We ran HSE06 with spin–orbit coupling on p-type carriers in full-Heusler Ru$_{2}$VGa and found that its Seebeck coefficient at 300 K (doping 1e+18 per cm³) is -28 μV/K, its Seebeck coefficient at 300 K (doping 1e+19 per cm³) is 4 μV/K, its Seebeck coefficient at 300 K (doping 1e+20 per cm³) is 79 μV/K and its Seebeck coefficient at 300 K (doping 1e+21 per cm³) is 25 μV/K. We ran DFT-r2SCAN on LaPt2Ga5 in Immm and found that its unscreened plasma energy of free electrons is 5.04 eV, its least unscreened plasma energy over polarisations is 4.13 eV, its lowest plasmon is 13.86 eV, its plasmonic quality −ε1/ε2 at 633 nm is 0.08, its sunlight absorbed by an opaque piece is 39 % and its daylight through a 10 nm film is 19 %. We ran r2SCAN with HSE06 band edges on the Tm–InAlAs$_{2}$(001) interface (remark: this method failed a lab check: a barrier's change between two contacts on one III–V crystal; this method failed a lab check: a barrier's change between two nitrides or other such compounds on Si or Ge; 4f levels left out) and found that its electron barrier is 0.540 eV and its hole barrier is 0.820 eV. We ran DFT-r2SCAN on Pd1 Rh1 Zn4 in #12 and found that its states at the Fermi level per eV per atom of its element (Rh 4d) is 0.43, its states at the Fermi level per eV per atom of its element (Pd 4d) is 0.12 and its states at the Fermi level per eV per atom of its element (Zn 3d) is 0.008. When TiV2O7 in Pa-3 is calculated with DFT-r2SCAN, the volume is 16 Å³ per atom. We ran r2SCAN+rVV10 on C$_{9}$H$_{5}$F$_{3}$Hg in #19 and found that its energy above hull is 409 meV/atom, its cohesive energy is 4.88 eV/atom, its density is 2.92 g/cm³ and its formation energy with spin-orbit coupling is -0.189 eV/atom. We ran DFT-r2SCAN on As1 Rh1 Sr1 in #194 and found that its lattice constant a is 4.182 Å and its lattice constant c is 9.156 Å. When Al1 F7 Na3 in #2 is calculated with DFT-HSE06, the sizes of the largest moments within atomic spheres (F) is 0.67 μB.